DFT results

## palladium disulfide [P-3m1]
vdW-DF-cx results
cell volume (3 atoms): 50.16 Å³

## Sc2GaAlO6 [R-3]
SevenNet-0 (machine-learned potential) results
unit-cell volume (hexagonal axes): 316.0 Å³
number of formula units Z: 3
volume per atom: 10.53 Å³